Calculations on tetragonal Ca₂ScMn₆Si₆ (I4/mmm) with DFT (r2SCAN) yield a crystal density of 4.11 g/cm^3.

With r²SCAN+U+rVV10, we obtain for monoclinic TiSe₂O₅ (C2/c) a C44 of 50.9 GPa, a C55 of 39.4 GPa, a C66 of 14.0 GPa, a C15 of -2.3 GPa, a C25 of -12.2 GPa and a C35 of -69.6 GPa.

With hybrid DFT (HSE06), we obtain for Na2Ca2(CO3)3 (Amm2) an ion-clamped dielectric constant of 2.40, a refractive index n of 1.55, an optical birefringence of 0.038, a normal-incidence reflectivity from ε_∞ of 0.046 and an electronic dipole polarizability of 14.6 Å³ per formula unit. When it is measured, the refractive index is 1.555 (shortite, at 589 nm, single listed index).

Calculations on tetragonal K₂GeI₂Cl₂ (I4/mmm) with r²SCAN+rVV10 yield an EFG tensor eigenvalue V_zz for K of 0.108 ×10²¹ V/m², an EFG asymmetry (K) of 0.00, a magnitude of C_Q(K) of 0.157 MHz, a max. NQR freq. (K) of 0.078 MHz, an EFG tensor eigenvalue V_zz for Ge of -4.16 ×10²¹ V/m² and an EFG asymmetry (Ge) of 0.00.

With DFT (r2SCAN), we obtain for trigonal LaZrSbO₆ (P312) (temperature: 600 K) a lattice thermal conductivity κ_L in the a direction of 3.0 W/m·K, a κ_L along b of 3.0 W/m·K and a LTC along the c-axis of 2.3 W/m·K.

With r²SCAN+rVV10 with HSE06 band edges, we obtain for HfO₂(111) [Fm-3m] deposited on Ba₄Ta₂O₉(0001) [P6₃/m] a valence band offset ΔE_v (positive if lower in Ba₄Ta₂O₉) of -3.67 eV and a conduction band offset ΔE_c (positive if lower in Ba₄Ta₂O₉) of -3.84 eV.

With DFT (r2SCAN), we obtain for NdYCu2O4 (P-3m1) an E_form of -2.5 eV per atom.

With r²SCAN+rVV10 with HSE06 band edges, we obtain for Gd on the Ni site (Gd_Ni) in O1-NiO₂ a zero-phonon energy for hole capture at a centre of charge -1 of 1.67 eV, a reorganization energy for hole capture by the q = -1 defect of 0.14 eV, a mean energy of the phonons coupled to hole capture by a centre of charge -1 of 27 meV, a lower-bound estimate of the Huang–Rhys parameter S for hole trapping in charge state -1 of 5.3, a classical hole capture barrier from the configuration coordinate diagram (initial charge -1) of 4.02 eV and a photoluminescence peak energy for radiative recombination of a valence-band hole with the defect in charge state -1 of 1.52 eV.